Calculated properties

crystal, symmetry, functional, result
PbSrH₆, "R3̄, no. 148", MS2, "unit cell volume (hexagonal axes, Z = 3) 281.5 Å³"
IrBa₆O₂, "C2/m, no. 12", r2SCAN, volume of the conventional unit cell (18 atoms) 812.1 Å³